compound, symmetry, system, theory, all-valley density-of-states mass m_DOS at 300 K [m₀], effective density of states N_eff at 300 K [×10¹⁹ per cm³], model-predicted Seebeck coefficient α at a doping level of 1e18 cm⁻³ and T = 300 K [μV K⁻¹], modeled (S²σ)_max at 300 K [μW/(cm K²)], high-frequency dielectric constant, static dielectric constant ε0
tetragonal BaO2, I4/mmm, electrons, PBEsol on HSE06 bands, 0.65, 1.3, -390, 1.6, 3.20, 18.6